{"compound": "Ta5Nb4Pd", "space_group": "No. 123", "method": "DFT-r2SCAN", "interband ε2 (0.5 eV)": 110, "interband ε2 (0.75 eV)": 64, "interband ε2 (1 eV)": 43, "interband ε2 (1.25 eV)": 37, "interband ε2 (1.5 eV)": 23, "interband ε2 (2 eV)": 18}
{"compound": "AgSn5As4", "space_group": "No. 139", "method": "DFT-r2SCAN", "interband ε2 (0.5 eV)": 54, "interband ε2 (0.75 eV)": 65, "interband ε2 (1 eV)": 57, "interband ε2 (1.25 eV)": 42, "interband ε2 (1.5 eV)": 43, "interband ε2 (2 eV)": 34}
{"compound": "Mn2VAl", "space_group": "No. 225", "method": "DFT-r2SCAN", "interband ε2 (3 eV)": 16, "interband ε2 (5 eV)": 8.1}
{"compound": "Ti5Zn2Ga", "space_group": "No. 139", "method": "DFT-r2SCAN", "interband ε2 (3 eV)": 13, "interband ε2 (5 eV)": 7.7}
{"compound": "SrScRh2", "space_group": "No. 123", "method": "DFT-r2SCAN", "interband ε2 (3 eV)": 9.5, "interband ε2 (5 eV)": 9.4}
{"compound": "La2Ni4P3", "space_group": "No. 119", "method": "DFT-r2SCAN", "interband ε2 (3 eV)": 13, "interband ε2 (5 eV)": 8.6}
{"compound": "V2CuAl", "space_group": "I4/mmm", "method": "DFT-r2SCAN", "interband ε2 (0.5 eV)": 41, "interband ε2 (0.75 eV)": 24, "interband ε2 (1 eV)": 19, "interband ε2 (1.25 eV)": 19, "interband ε2 (1.5 eV)": 15, "interband ε2 (2 eV)": 26}
{"compound": "V5W2Ir", "space_group": "I4/mmm", "method": "DFT-r2SCAN", "interband ε2 (0.5 eV)": 84, "interband ε2 (0.75 eV)": 61, "interband ε2 (1 eV)": 61, "interband ε2 (1.25 eV)": 42, "interband ε2 (1.5 eV)": 40, "interband ε2 (2 eV)": 29}
{"compound": "LaNi2Sn2", "space_group": "No. 139", "method": "DFT-r2SCAN", "interband ε2 (0.5 eV)": 38, "interband ε2 (0.75 eV)": 20, "interband ε2 (1 eV)": 12, "interband ε2 (1.25 eV)": 11, "interband ε2 (1.5 eV)": 10, "interband ε2 (2 eV)": 11}
{"compound": "La2Ni4InAl", "space_group": "No. 164", "method": "DFT-r2SCAN", "interband ε2 (3 eV)": 11, "interband ε2 (5 eV)": 6.8}
{"compound": "ZrNi4Ga", "space_group": "F-43m", "method": "DFT-r2SCAN", "interband ε2 (0.5 eV)": 118, "interband ε2 (0.75 eV)": 54, "interband ε2 (1 eV)": 35, "interband ε2 (1.25 eV)": 37, "interband ε2 (1.5 eV)": 31, "interband ε2 (2 eV)": 18}
{"compound": "La3ZnGa2", "space_group": "No. 123", "method": "DFT-r2SCAN", "interband ε2 (3 eV)": 10, "interband ε2 (5 eV)": 7.1}
{"compound": "CaPdSi", "space_group": "No. 62", "method": "DFT-r2SCAN", "interband ε2 (0.5 eV)": 64, "interband ε2 (0.75 eV)": 45, "interband ε2 (1 eV)": 28, "interband ε2 (1.25 eV)": 24, "interband ε2 (1.5 eV)": 14, "interband ε2 (2 eV)": 7.3}
{"compound": "ScCoSi2", "space_group": "No. 62", "method": "DFT-r2SCAN", "interband ε2 (3 eV)": 17, "interband ε2 (5 eV)": 13}
{"compound": "MgTi4Rh5", "space_group": "No. 123", "method": "DFT-r2SCAN", "interband ε2 (0.5 eV)": 78, "interband ε2 (0.75 eV)": 39, "interband ε2 (1 eV)": 28, "interband ε2 (1.25 eV)": 23, "interband ε2 (1.5 eV)": 19, "interband ε2 (2 eV)": 14}
{"compound": "CaY2Pd3Al3", "space_group": "No. 38", "method": "DFT-r2SCAN", "interband ε2 (0.5 eV)": 78, "interband ε2 (0.75 eV)": 49, "interband ε2 (1 eV)": 30, "interband ε2 (1.25 eV)": 21, "interband ε2 (1.5 eV)": 14, "interband ε2 (2 eV)": 11}